Simulation summary

r²SCAN+rVV10 run on Sr4AlNbO8 (P21/c) finished: ΔEf = -3.3 eV atom⁻¹
r2SCAN run on Sr2PdCu4Ge3 (P-4m2) finished: Vzz(Sr) = 0.70 ×10²¹ V/m², EFG asymmetry parameter η at the Sr site = 0.87, abs(CQ) for Sr = 5.15 MHz, frequency of the uppermost Sr NQR line = 0.804 MHz, Vzz(Pd) = 5.42 ×10²¹ V/m², EFG asymmetry parameter η at the Pd site = 0.00
r2SCAN run on NaLiCdTiO4 (I-4), -1.5% biaxial strain in the (001) plane finished: ε(0) = 7
r²SCAN+rVV10 run on BiSb3Te3 (R-3m) finished: shear modulus of elasticity = 22 GPa, Young's modulus = 54 GPa
r²SCAN+rVV10 run on F-43m ZnSe(100) on Pnma BiCuS2(001) finished: ideal work of separation = 0.42 J/m², smallest cross-interface atomic separation = 2.34 angstrom, interface dipole = 0.33 eV
PBEsol run on Ta8CP3 (P422) finished: density of states within about 0.4 eV of the Fermi energy = 0.557 states/eV per atom
mBEEF run on CsKS (F-43m) finished: V/N = 41 Å^3/atom
r²SCAN+U run on Fe2YBa3O8 (P-3m1) finished: saturation magnetisation μ_0M_s = 0.45 T, spin polarisation P(EF) = 100 %
r2SCAN run on BaB4S7 (Pmn21) finished: energy above hull (E_hull) = 15 meV per atom, cohesive energy (E_coh) = 4.82 eV atom⁻¹, crystallographic density Dx = 3.35 g/cm^3
r²SCAN+rVV10 run on Ga2GeO5 (P-1) finished: net magnetization = 0.0 Bohr magnetons per atom
r2SCAN run on ZrAuKS3 (P21/m) finished: occupation n_3p per K atom = 6.0, occupied K 3p band centre relative to the VBM = -14.30 eV, occupation n_5d per Au atom = 9.5, occupied Au 5d band centre relative to the VBM = -4.52 eV, occupation n_4d per Zr atom = 2.6, occupation n_3p per S atom = 4.8
r2SCAN run on CdZrF6 (cadmium hexafluorozirconate) (Fm-3m) (remark: has imaginary modes; without LO-TO splitting) finished: highest optical phonon frequency at Γ = 645 cm-1
PBEsol run on Ag2Zn6B (Fm-3m) finished: V/N = 14 Å^3/atom
r²SCAN+rVV10 run on ordered YTe0.75Se0.25 (P-3m1) finished: ΔEf = -1.7 eV atom⁻¹
r²SCAN+rVV10 run on Fe3Si(110)/PtSb(10-10) interface finished: ideal work of separation = 2.29 J/m², smallest cross-interface atomic separation = 2.38 angstrom, contact potential difference Φ(Fe3Si) − Φ(PtSb) = 0.11 eV
r²SCAN with HSE06 band edges run on scheelite-type yttrium orthovanadate, missing vanadium atom (Va_V) finished: (2+/+) thermodynamic transition level above the valence band edge = 1.62 eV, (2+/+) thermodynamic transition level below the conduction band edge = 2.78 eV, (+/0) thermodynamic transition level above the valence band edge = 2.18 eV, (+/0) thermodynamic transition level below the conduction band edge = 2.22 eV
r²SCAN+U run on WNiLi4O6 (C2) finished: Ni local moment = 1.67 μ_B
r2SCAN run on huntite-type YbAB, at T = 600 K finished: a-axis lattice thermal conductivity = 3.6 W/m·K, lattice thermal conductivity along the b axis = 3.6 W/m·K, κ_lat (c axis) = 3.9 W/m·K
r2SCAN run on ScTeSe (Cm) finished: lowest zone-centre optic mode frequency (negative when imaginary) = 44.25 cm-1
r²SCAN with HSE06 band edges run on ε-Ag2V4O11 (C2/m), O vacancy, site 4i at 0.18 0 0.02, in equilibrium with the phases into which the crystal would decompose (remark: further charges may be stable) finished: formation energy at the VBM for charge state +2 = -1.50 eV, formation energy at the VBM for charge state +1 = -0.01 eV
r2SCAN run on Ga2Co3Nb2 (R3m) finished: V/N = 14 Å^3/atom
r2SCAN run on NiYGe2 (Cmcm), (001) face, outermost layer NiYGe2, subsurface NiYGe2 finished: electron work function = 4.1 eV
HSE06 run on Ga2MgGeN4 (I-42m), interstitial H (H_i) finished: (+/-) thermodynamic transition level above the valence band edge = 3.05 eV, (+/-) thermodynamic transition level below the conduction band edge = 0.38 eV
r²SCAN+U run on Mo3Ca2O8 (P-1) finished: elastic stiffness constant C24 = 2.2 GPa, elastic stiffness constant C25 = 13.8 GPa, elastic stiffness constant C26 = -5.9 GPa, elastic stiffness constant C34 = 5.7 GPa, elastic stiffness constant C35 = -4.6 GPa, elastic stiffness constant C36 = -0.5 GPa